r2SCAN + SOC run on FePt₈Ga₂ (C2/m, #12) finished: μ₀M_spin = 0.30 T
r2SCAN + SOC run on Ni₂Pd₃Au (P4/mmm, #123) finished: μ₀M_spin = 0.36 T
r2SCAN + SOC run on Li₄MnPtO₆ (C2, #5) finished: μ₀M_spin = 0.33 T
r2SCAN + SOC run on ZnWF₆ (R3̄, #148) finished: μ₀M_spin = 0.22 T